At the r2SCAN, for the best-conducting or the mean polarisation level, ThCu<sub>2</sub>Si<sub>2</sub> [I4/mmm, No. 139] (remark: above a zero of ε1 at 0.95 eV that is too damped to count) shows a first plasmon energy E<sub>p</sub> (best-conducting or mean polarisation) of 15.92 eV.